| crystal | space group | functional | result |
|---|---|---|---|
| triclinic TaTe₄I | P1̄, No. 2 | rev-vdW-DF2 | unit cell volume 387.0 Å³; number of formula units Z 2 |
| RhCu3Ga3 | P63/m | DFT-PBEsol | unit cell volume (14 atoms) 181.6 Å³ |
| cubic BeCu | Pm3̄m, No. 221 | DFT-PBEsol | unit cell volume (2 atoms) 18.88 Å³ |
| monoclinic Ag₄Hg₄V₃O₁₂(AsO₄) | Pm, No. 6 | DFT (r2SCAN) | unit cell volume (28 atoms) 397.6 Å³; volume per atom 14.20 Å³ |
| RbTl2UCl8 | P2/m | r2SCAN+rVV10 | unit cell volume 393.4 Å³; number of atoms in the cell 12 |
| C12H16N6Zn | Fddd | r2SCAN+rVV10 | unit cell volume 2551 Å³; number of atoms in the cell 280 |
| Sr2MgIrO6 | I4/m | hybrid DFT (HSE06) | unit cell volume (20 atoms) 243.8 Å³; volume per atom 12.19 Å³ |
| cubic TiRh₃ | Pm3̄m, No. 221 | PBE+SOC | unit cell volume (4 atoms) 56.85 Å³ |